compound  symmetry  system  theory  remark  result
rhombohedral Hf7C3  R-3m  zirconium replacing hafnium (ZrHf) (site 4 of 4), 1 in 28  DFT (PBEsol)  -  electronic DOS in a window of about ±0.4 eV centered on the Fermi energy 0.590 states/eV per atom
Hf2InC MAX phase  P63/mmc  -  r2SCAN meta-GGA  -  electronic DOS in a window of about ±0.4 eV centered on the Fermi energy 0.239 states/eV per atom
tetragonal MnGa2  P4/mmm  -  AM05  -  electronic DOS in a window of about ±0.4 eV centered on the Fermi energy 0.560 states/eV per atom; spin polarization P close to the Fermi level -0.90 %; maximum site-projected spin moment 1.630 Bohr magnetons
Nb5BGe3  P63/mcm  Sb substituting for Ge, 16.7% Sb  rev-vdW-DF2  -  electronic DOS in a window of about ±0.4 eV centered on the Fermi energy 0.538 states/eV per atom
TlInCuCl2Br2  Cmmm  -  SG4  doubtful: the average over energy may be far from the value at the Fermi level itself, and can even change the other way  electronic DOS in a window of about ±0.4 eV centered on the Fermi energy 0.447 states/eV per atom
orthorhombic CrPd6In  Pmmm  magnesium replacing indium (MgIn), 1 in 4  r2SCAN meta-GGA  -  electronic DOS in a window of about ±0.4 eV centered on the Fermi energy 0.863 states/eV per atom; total spin moment per cell 0.000 Bohr magnetons; maximum site-projected spin moment 3.385 Bohr magnetons
cubic La4Se3O  Pm-3m  -  DFT (PBEsol)  -  electronic DOS in a window of about ±0.4 eV centered on the Fermi energy 0.545 states/eV per atom; Hill-averaged shear modulus G_H 42.50 GPa; modulus of elasticity (Hill average) 109.1 GPa; highest Γ-point phonon frequency of the simulation cell 217.6 1/cm; VRH Poisson's ratio 0.284; polycrystalline longitudinal elastic wave velocity v_l 4.594 km/s
TiSi  Cmmm  -  DFT (PBEsol)  -  electronic DOS in a window of about ±0.4 eV centered on the Fermi energy 0.601 states/eV per atom
monoclinic Mn16GaGe  C2/m  -  r2SCAN+rVV10  -  electronic DOS in a window of about ±0.4 eV centered on the Fermi energy 1.109 states/eV per atom
monoclinic Mo2VSe6  Cm  -  vdW-DF-C09  -  electronic DOS in a window of about ±0.4 eV centered on the Fermi energy 0.421 states/eV per atom
orthorhombic Sr2Pt5Ag5  Pmmm  aluminum replacing platinum (AlPt) (next to 5 Ag and 3 Pt), 1 in 10  DFT (PBEsol)  -  electronic DOS in a window of about ±0.4 eV centered on the Fermi energy 0.373 states/eV per atom
rhombohedral Hf2ZrN2  R3m  carbon replacing nitrogen (CN) (site 1 of 2), 1 in 14  r2SCAN meta-GGA  -  electronic DOS in a window of about ±0.4 eV centered on the Fermi energy 0.558 states/eV per atom
A15 niobium-germanium  -  iron replacing germanium (FeGe), 1 in 8  r2SCAN meta-GGA  -  electronic DOS in a window of about ±0.4 eV centered on the Fermi energy 0.958 states/eV per atom
rhombohedral Li2RuGa3  R-3m  -  r2SCAN+SOC  -  electronic DOS in a window of about ±0.4 eV centered on the Fermi energy 0.303 states/eV per atom
rhombohedral TiW2Mo4Al  R3m  +2% uniaxial strain along [0001], other dimensions held  r2SCAN meta-GGA  -  electronic DOS in a window of about ±0.4 eV centered on the Fermi energy 0.826 states/eV per atom; strain energy 6.442 meV/atom; σ_uniaxial (tensile > 0) 6.841 GPa
W2B  I4/mcm  Cr substituting for W, 1 in 16  optB88-vdW  -  electronic DOS in a window of about ±0.4 eV centered on the Fermi energy 0.572 states/eV per atom